DFT results

TiZrSnC in P63mc | TPSS | D(E) averaged from about 0.2 eV below to about 0.2 eV above E_F 0.447 states/eV per atom
BaLa2O2 in I4/mmm, (101) surface, film thickness 4.1 Å | DFT-PBEsol | D(E) averaged from about 0.2 eV below to about 0.2 eV above E_F 0.898 states/eV per atom